Computed values

| Compound | Symmetry | Case | Theory | Result |
|---|---|---|---|---|
| triclinic samarium borate | - | at a temperature of 300 K | r2SCAN meta-GGA | median mean free path Λ of thermal energy carriers 20 nm; median group speed of heat-conducting phonon modes 2.8 km s⁻¹; median lifetime of heat-carrying phonons 6.1 ps |
| CaMg3(CO3)4 | R32 | at 600 K | r2SCAN meta-GGA | volumetric heat capacity at constant volume 3.34 MJ/(m³ K) |
| orthorhombic Rh<sub>2</sub>Al | Pnma, No. 62 | - | r2SCAN meta-GGA | intraband plasma frequency 3.42 eV; Fermi velocity v<sub>F</sub> (rms) 3.23 ×10⁵ m/s; bulk resistivity × electron mean free path 14.5 ×10⁻¹⁶ Ω m²; minimum plasma energy ħω_p 2.56 eV; max. plasma freq. 4.04 eV; resistivity–mean free path product along the best axis 10.8 ×10⁻¹⁶ Ω m² |
| tetragonal YZr<sub>2</sub>Nb | P4/mmm, No. 123 | - | r2SCAN meta-GGA | shear modulus 27.6 GPa; modulus of elasticity 73.8 GPa; Poisson's coefficient ν 0.34; ρ 6.28 g cm⁻³; bulk modulus B 75.8 GPa; elastic anisotropy index Aᵁ 0.61 |